Task: estimate the r2SCAN meta-GGA result for orthorhombic FeMo3Nb4 (space group Pmmm).
Answer: elastic constant C11 352 GPa, elastic constant C12 127 GPa, elastic constant C13 129 GPa, elastic constant C22 312 GPa, elastic constant C23 176 GPa and elastic constant C33 305 GPa

Q: What does r2SCAN meta-GGA give for tetragonal Al3La5 (space group I4/mcm)?
A: The elastic constant C11 is 76.6 GPa, the elastic constant C12 is 26.8 GPa, the elastic constant C13 is 25.7 GPa, the elastic constant C33 is 49.9 GPa, the elastic constant C44 is 12.5 GPa and the elastic constant C66 is 25.9 GPa.

Q: What does r2SCAN+rVV10 give for cubic Ba4Cu12Rb6Se13 (space group Im-3)?
A: The elastic constant C11 is 65.7 GPa, the elastic constant C12 is 23.7 GPa and the elastic constant C44 is 13.9 GPa.

Q: What does r2SCAN meta-GGA give for trigonal HfN2Zn (space group P3m1)?
A: The elastic constant C11 is 379 GPa, the elastic constant C12 is 138 GPa, the elastic constant C13 is 96.4 GPa, the elastic constant C33 is 384 GPa, the elastic constant C44 is 57.6 GPa and the elastic constant C14 is 5.4 GPa.

Q: What does r2SCAN meta-GGA give for orthorhombic Al3Si2Sr3 (space group Cmcm)?
A: The elastic constant C11 is 106 GPa, the elastic constant C12 is 26.1 GPa, the elastic constant C13 is 28.0 GPa, the elastic constant C22 is 78.6 GPa, the elastic constant C23 is 26.1 GPa and the elastic constant C33 is 83.0 GPa.

Q: What does r2SCAN meta-GGA give for rhombohedral Pd3PtSc4 (space group R-3m)?
A: The elastic constant C11 is 187 GPa, the elastic constant C12 is 102 GPa, the elastic constant C13 is 97.5 GPa, the elastic constant C33 is 191 GPa, the elastic constant C44 is 38.3 GPa and the elastic constant C14 is -5.7 GPa.

Q: What does r2SCAN meta-GGA give for tetragonal Al2Pd2Y (space group P4/nmm)?
A: The elastic constant C11 is 134 GPa, the elastic constant C12 is 93.5 GPa, the elastic constant C13 is 113 GPa, the elastic constant C33 is 135 GPa, the elastic constant C44 is 39.1 GPa and the elastic constant C66 is 23.4 GPa.

Q: What does r2SCAN meta-GGA give for monoclinic La4Pd2Ru (space group C2/m)?
A: The elastic constant C11 is 59.0 GPa, the elastic constant C12 is 46.1 GPa, the elastic constant C13 is 38.2 GPa, the elastic constant C22 is 81.0 GPa, the elastic constant C23 is 32.9 GPa and the elastic constant C33 is 84.3 GPa.